DFT results

| Compound | Symmetry | Theory | Result |
|---|---|---|---|
| cubic Sr2AuAs | Fm-3m | r2SCAN+rVV10 | volume of the unit cell (16 atoms) 432.3 Å³ |
| cubic Pt2Cu | Fd-3m | PET-OMAD-S (machine-learned potential) | unit-cell volume (Z = 8) 381.4 Å³; volume per atom 15.89 Å³ |
| triclinic Sc4Al3GaO12 | P-1 | HSE06 | cell volume V 188.7 Å³; number of formula units Z 1; volume per atom 9.437 Å³ |
| CuAl2O4 | Fd-3m | PBE+D3 | cell volume 533.1 Å³; number of atoms in the cell 56 |
| cubic rubidium bromide (RbBr) | Pm-3m | PBEsol | unit cell volume 67.75 Å³; number of atoms in the cell 2 |
| cubic Fr2AgCmBr6 | Fm-3m | r2SCAN+rVV10 | unit cell volume (40 atoms) 1440 Å³; volume per atom 36.01 Å³ |
| monoclinic MgCd3Hg2Te6 | C2 | HSE06 | cell volume 842.2 Å³; number of formula units Z 2; volume per atom 35.09 Å³ |
| cubic CsVAs2 | Fd-3m | OFR2 | volume of the conventional unit cell 1138 Å³; number of formula units Z 8 |
| tetragonal Ge2C | I-4m2 | MS-B86bl | conventional cell volume 182.2 Å³; number of formula units Z 4 |
| orthorhombic LiFeSe2 | Pna21 | r2SCAN+rVV10 | unit cell volume (16 atoms) 364.6 Å³ |
| ZnPbS2 | P4mm | LDA | unit cell volume 84.95 Å³; number of atoms in the cell 4 |
| rhombohedral PdPbF6 | R-3m | PET-MAD-S 1.6 (machine-learned potential) | unit-cell volume (hexagonal axes, Z = 3) 322.8 Å³ |
| cubic LiCaPtSb | F-43m | PBE | unit cell volume (16 atoms) 333.9 Å³; volume per atom 20.87 Å³ |
| Sn2Pb2S3Se | Pmmm | PET-OMat-S (machine-learned potential) | cell volume (8 atoms) 214.6 Å³; volume per atom 26.82 Å³ |
| hexagonal CsYS2 | P63/mmc | MACE-MPA-0 (machine-learned potential) | unit cell volume (8 atoms) 235.2 Å³; volume per atom 29.40 Å³ |
| Ba3SrAu2O | C2/m | r2SCAN | conventional cell volume (14 atoms) 449.0 Å³ |